DFT results

compound; space group; system; method; result
Sr₅In₄Sn; No. 123; -; DFT (r2SCAN); "Sn 5p orbital occupancy per atom 3.6; occupied Sn 5p band centre relative to EF -1.62 eV"
K₂Li₂ThTe₄; No. 12; -; hybrid DFT (HSE06); calculated band gap 2.00 eV
Fe₂WO₆; No. 136; -; hybrid DFT (HSE06); net spin moment 0.00 Bohr magnetons per atom
BaRhIrSn₂; No. 119; (100) facet, 8.9 Å thick film; DFT-LDA; density of states N(E) averaged over approximately EF ± 0.2 eV 0.521 states/eV per atom
LiNi₂P₂; No. 139; +4.5% equibiaxial strain in (001), other strain components zero; DFT (PBEsol); frequency of the lowest Γ-point optical mode (negative values denote imaginary frequencies) 127.4 cm^-1
Ba₄YCuW₂O₁₂; No. 123; valence-band holes; HSE06 + spin-orbit coupling; "largest ratio of power factor to scattering time at room temperature 21 ×10¹⁰ W/(m K² s); largest ratio of power factor to scattering time at 600 K 36 ×10¹⁰ W/(m K² s); largest ratio of power factor to scattering time at 900 K 41 ×10¹⁰ W/(m K² s)"
KGaCl₄ (potassium tetrachlorogallate); No. 52; -; r2SCAN+rVV10; electron effective mass 0.59 m₀
ScMgPd2Al2; P-3m1; -; DFT (r2SCAN); "average partial charge on scandium by Bader partitioning 1.55 e; average partial charge on magnesium by Bader partitioning 1.58 e; average partial charge on palladium by Bader partitioning -2.61 e; average partial charge on aluminum by Bader partitioning 1.04 e"
C₆H₁₂MnN₈O₂; No. 15; -; r2SCAN+rVV10; "average partial charge on manganese by Bader partitioning 1.58 e; average partial charge on carbon by Bader partitioning 0.37 e; average partial charge on oxygen by Bader partitioning -1.28 e; average partial charge on nitrogen by Bader partitioning -0.53 e; average partial charge on hydrogen by Bader partitioning 0.25 e"
Mn₃Fe₃Co₂Ni₄; No. 123; -; DFT (r2SCAN); "maximum magnetic moment on an individual atom 3.76 Bohr magnetons; saturation magnetization 2.25 T; magnitude of the spin polarisation P at the Fermi energy 43 %; energetic preference for ferromagnetism over the lowest-lying alternative ordering 26 meV per magnetic atom"
LiPb₂TeO₆; No. 148; -; DFT (r2SCAN); enthalpy of formation -1.29 eV atom⁻¹
Ce; Cmcm; -; DFT (r2SCAN); "interband imaginary permittivity ε″ at 0.5 eV 136; interband imaginary permittivity ε″ at 0.75 eV 95; interband imaginary permittivity ε″ at 1 eV 71; interband imaginary permittivity ε″ at 1.25 eV 56; interband imaginary permittivity ε″ at 1.5 eV 47; interband imaginary permittivity ε″ at 2 eV 34"